Simulation summary

* Rb3Cr3Se2S4 (P1): HSE06 cell volume 272.5 Å³, number of formula units Z 1
* Li4NbO5 (P-1): r²SCAN cell volume (Z = 2) 186.0 Å³, volume per atom 9.300 Å³
* YSc2Ga2N5 (Imm2): r2SCAN+D3(BJ) cell volume (20 atoms) 225.6 Å³, volume per atom 11.28 Å³
* Mg4Ga3B6 (R-3m): r²SCAN cell volume (hexagonal axes) 471.1 Å³, number of atoms in the cell 39
* CoNiCu (P3m1): PET-OMat-S (machine-learned potential) cell volume (Z = 1) 33.40 Å³, volume per atom 11.13 Å³
* Cd3HgSTe2Se (Cm): Stillinger-Weber (force field) cell volume 478.9 Å³, number of formula units Z 2, volume per atom 29.93 Å³
* NbWRe2Te8 (Pmm2): rev-vdW-DF2 cell volume 303.8 Å³, number of atoms in the cell 12
* Ni: LDA cell volume (4 atoms) 40.23 Å³
* PdPtCl6 (C2/m): r2SCAN+rVV10 cell volume (Z = 2) 358.7 Å³
* NiUO4 (Imma): r2SCAN+U cell volume (24 atoms) 289.9 Å³, volume per atom 12.08 Å³
* PdReTe4 (P-3m1): LDA cell volume 145.9 Å³, number of atoms in the cell 6, volume per atom 24.32 Å³
* Nb4CuSi (P4/mcc): r²SCAN cell volume 193.9 Å³, number of formula units Z 2